Calculations on Fe₂Ni₈Rh in C2/m, no. 12 with r²SCAN yield a ΔE_f of -0.1 eV/atom. With SevenNet-0 (machine-learned potential), we obtain for TaMoW2 in P2/m a ΔE_f of -0.2 eV/atom.